Sc2Rh4Cu2B (I4/mmm) by r2SCAN -> cell volume (Z = 2) 244.7 Å³, volume per atom 13.60 Å³
AcAuHSb (P3m1, trigonal) by r2SCAN -> unit cell volume (4 atoms) 90.04 Å³
Pb3S2Se (C2/c, monoclinic) by r2SCAN -> volume of the unit cell (24 atoms) 662.3 Å³
Cd2NiO3 (P-3m1, trigonal) by SevenNet-l3i5 (machine-learned potential) -> unit cell volume (Z = 1) 72.86 Å³, volume per atom 12.14 Å³
BCuS4Zn2 (I-4, tetragonal) by SevenNet-l3i5 (machine-learned potential) -> volume of the conventional unit cell 274.0 Å³, number of atoms in the cell 16
3R-MoSSe by PBE+D3(BJ) -> conventional cell volume (hexagonal axes) 165.4 Å³, number of formula units Z 3
ordered CdS0.8Se0.2 (R3m, rhombohedral) by PET-OMat-S (machine-learned potential) -> conventional cell volume (hexagonal axes, 30 atoms) 806.0 Å³
Al5As5InP (R3, rhombohedral) by HSE06 -> unit-cell volume (hexagonal axes) 837.2 Å³, number of atoms in the cell 36
CrN2 (P-6m2) by WC -> cell volume 23.15 Å³, number of formula units Z 1
Cd2AlGaBi2Te2 (Pm) by SevenNet-0 (machine-learned potential) -> unit-cell volume 282.0 Å³, number of formula units Z 1
GeNiV (Pnma, orthorhombic) by r2SCAN -> unit cell volume 158.0 Å³, number of formula units Z 4
O2RbTl (R-3m, rhombohedral) by r2SCAN -> unit-cell volume (hexagonal axes) 201.8 Å³, number of formula units Z 3
AsNY2 (P4/mmm, tetragonal) by PBEsol -> cell volume V 77.49 Å³, number of formula units Z 1, volume per atom 19.37 Å³
Mo6Nb2W (C2/m, monoclinic) by PET-OMAD-S (machine-learned potential) -> unit-cell volume (18 atoms) 284.3 Å³
Bi3SbSe3Te3 (Cm, monoclinic) by PBE+D3(BJ) -> volume of the unit cell (20 atoms) 607.7 Å³, volume per atom 30.39 Å³
C6H10N4 (P21/c, monoclinic) by r²SCAN+rVV10 -> unit-cell volume (Z = 2) 299.6 Å³
Nb11Ta (Immm, orthorhombic) by PBEsol -> unit cell volume (24 atoms) 419.2 Å³
Ga8As3Sb5 (P3m1) by SevenNet-0 (machine-learned potential) -> unit cell volume (16 atoms) 442.0 Å³, volume per atom 27.62 Å³
lanthanum metaphosphate (C2221, orthorhombic) by PBEsol -> unit cell volume (Z = 4) 723.6 Å³
CuSc6SeTe (P-62m, hexagonal) by r2SCAN -> cell volume V (18 atoms) 376.3 Å³
Ba2CuS3 (P-6, hexagonal) by PET-OMat-S (machine-learned potential) (remark: doubtful: it relaxed to a cell whose proportions differ from the given one's by over 8%) -> cell volume (6 atoms) 213.6 Å³
Al2Be2Te5 (Imm2, orthorhombic) by r2SCAN -> unit cell volume 502.6 Å³, number of atoms in the cell 18
Ce12CsO24 (R-3, rhombohedral) by r2SCAN -> unit cell volume (hexagonal axes) 1631 Å³, number of formula units Z 3
As2Fe2O9Rb2 (Pnma, orthorhombic) by r²SCAN+U -> unit cell volume (Z = 4) 928.2 Å³, volume per atom 15.47 Å³